First-principles data

crystal; space group; case; theory; δ_IS (Np, rel. to NpAl2) [mm/s]
RbNp2Br11; Ibam; 237Np Mössbauer spectrum; DFT (r2SCAN); -17
Na1 Np1 Pa1 Se4; No. 74; Mössbauer signal from 237Np nuclei; r2SCAN+rVV10; 22